DFT results

* cubic BP(110)/o-Zr3N4(100) heterojunction: r2SCAN+rVV10 with HSE06 band edges valence-band edge of BP above that of Zr3N4 0.59 eV, conduction-band edge of BP above that of Zr3N4 0.59 eV
* NaCl-type NaI(110)/monoclinic Y2SiO5(10-1) heterojunction: r2SCAN+rVV10 with HSE06 band edges valence-band edge of NaI above that of Y2SiO5 1.86 eV, conduction-band edge of NaI above that of Y2SiO5 -0.235 eV
* rhombohedral NaInSe2(11-20)/tetragonal CuInSe2(110) heterojunction, fit 2: r2SCAN+rVV10 with HSE06 band edges valence-band edge of NaInSe2 above that of CuInSe2 -0.728 eV, conduction-band edge of NaInSe2 above that of CuInSe2 0.312 eV
* chalcopyrite AgInTe2(110)/zinc-blende AgI(110) heterojunction: r2SCAN+rVV10 (remark: not checked against measurements) valence-band edge of AgInTe2 above that of AgI 0.41 eV, conduction-band edge of AgInTe2 above that of AgI -0.75 eV
* cubic Ar(111)/cubic PbSe(100) heterojunction: r2SCAN+rVV10 with HSE06 band edges valence-band edge of Ar above that of PbSe -6.49 eV, conduction-band edge of Ar above that of PbSe 3.61 eV
* cubic CaTe(100)/tetragonal SnO2(100) heterojunction: r2SCAN+rVV10 with HSE06 band edges valence-band edge of CaTe above that of SnO2 3.52 eV, conduction-band edge of CaTe above that of SnO2 2.70 eV
* cubic ZrO2(110)/3R-CuCrO2(1-102) heterojunction: r2SCAN+rVV10 with HSE06 band edges valence-band edge of ZrO2 above that of CuCrO2 -1.93 eV, conduction-band edge of ZrO2 above that of CuCrO2 -0.20 eV
* orthorhombic CaB2O4(101)/tetragonal BaAl2Te4(100) heterojunction: r2SCAN+rVV10 with HSE06 band edges valence-band edge of CaB2O4 above that of BaAl2Te4 -3.53 eV, conduction-band edge of CaB2O4 above that of BaAl2Te4 1.68 eV
* hexagonal LaSeF(10-14)/cubic Ge(100) heterojunction, fit 4: r2SCAN+rVV10 with HSE06 band edges valence-band edge of LaSeF above that of Ge -2.28 eV, conduction-band edge of LaSeF above that of Ge -0.507 eV
* cubic ScNiSb(100)/orthorhombic MoO3(100) heterojunction: r2SCAN+rVV10 with HSE06 band edges valence-band edge of ScNiSb above that of MoO3 3.05 eV
* Fm-3m LiI(100) on Immm CsS(011): r2SCAN+rVV10 with HSE06 band edges valence-band edge of LiI above that of CsS -2.63 eV, conduction-band edge of LiI above that of CsS -0.367 eV
* tetragonal InGaP2(100) [zincblende (110)]/tetragonal Si3Ge(112) [diamond structure (110)] heterojunction, fit 2: HSE06 (remark: not checked against measurements) valence-band edge of InGaP2 above that of Si3Ge -0.45 eV, conduction-band edge of InGaP2 above that of Si3Ge 0.50 eV
* monoclinic LaNbO4(010)/rhombohedral RbLaO2(10-14) heterojunction: r2SCAN+rVV10 with HSE06 band edges valence-band edge of LaNbO4 above that of RbLaO2 -1.23 eV, conduction-band edge of LaNbO4 above that of RbLaO2 -0.71 eV
* monoclinic HgCdO2(100)/tetragonal Sr3SiO5(101) heterojunction: r2SCAN+rVV10 with HSE06 band edges valence-band edge of HgCdO2 above that of Sr3SiO5 0.0223 eV, conduction-band edge of HgCdO2 above that of Sr3SiO5 -3.74 eV
* tetragonal RbAgO(101)/monoclinic Ta2O5(100) heterojunction: r2SCAN+rVV10 with HSE06 band edges valence-band edge of RbAgO above that of Ta2O5 3.66 eV, conduction-band edge of RbAgO above that of Ta2O5 1.85 eV
* I4/mmm SrO2(001) on Pa-3 FeS2(100): r2SCAN+rVV10 with HSE06 band edges valence-band edge of SrO2 above that of FeS2 0.478 eV, conduction-band edge of SrO2 above that of FeS2 2.94 eV
* monoclinic Ga2O3(100)/rock-salt NiO(100) heterojunction: r2SCAN+rVV10 with HSE06 band edges valence-band edge of Ga2O3 above that of NiO -1.71 eV, conduction-band edge of Ga2O3 above that of NiO -2.17 eV
* R-3m KPrS2(10-14) on F-43m ZnTe(110), fit 2: r2SCAN+rVV10 with HSE06 band edges (remark: 4f levels left out) valence-band edge of KPrS2 above that of ZnTe -1.13 eV, conduction-band edge of KPrS2 above that of ZnTe -0.0889 eV
* cubic Si(110)/rhombohedral RbHoO2(10-14) heterojunction, fit 3: r2SCAN+rVV10 with HSE06 band edges (remark: 4f levels left out) valence-band edge of Si above that of RbHoO2 2.89 eV, conduction-band edge of Si above that of RbHoO2 -1.06 eV
* P42/mnm TiO2(100) on R-3m Sr2NBr(10-11): r2SCAN+rVV10 with HSE06 band edges valence-band edge of TiO2 above that of Sr2NBr -2.44 eV, conduction-band edge of TiO2 above that of Sr2NBr -1.94 eV
* rhombohedral Ga3PO7(11-20)/monoclinic Ag2SiS3(001) heterojunction: r2SCAN+rVV10 with HSE06 band edges valence-band edge of Ga3PO7 above that of Ag2SiS3 -1.80 eV, conduction-band edge of Ga3PO7 above that of Ag2SiS3 1.16 eV
* P63/mmc MgMoN2(10-10) on R-3m CuRhO2(11-20): r2SCAN+rVV10 with HSE06 band edges valence-band edge of MgMoN2 above that of CuRhO2 0.981 eV, conduction-band edge of MgMoN2 above that of CuRhO2 -0.0311 eV
* hexagonal ZnO(10-10)/trigonal CaMg2N2(10-11) heterojunction: r2SCAN+rVV10 with HSE06 band edges valence-band edge of ZnO above that of CaMg2N2 -1.49 eV, conduction-band edge of ZnO above that of CaMg2N2 -2.27 eV
* monoclinic Nb2O5(111)/monoclinic YNbO4(010) heterojunction: r2SCAN+rVV10 with HSE06 band edges valence-band edge of Nb2O5 above that of YNbO4 0.771 eV, conduction-band edge of Nb2O5 above that of YNbO4 -0.306 eV